First-principles data

With r²SCAN, we obtain for Zr3NbAl8 [R3m] an ε″ (interband, 0.5 eV) of 58, an ε″ (interband, 0.75 eV) of 43, an ε″ (interband, 1 eV) of 34, an ε″ (interband, 1.25 eV) of 28, an ε″ (interband, 1.5 eV) of 24 and an ε″ (interband, 2 eV) of 26. With r2SCAN+U, we obtain for a neutral vacant barium site in BaMn2O(PO4)2 [C2] (at the Ba-rich extreme) a defect formation enthalpy ΔH_f of 10.45 eV.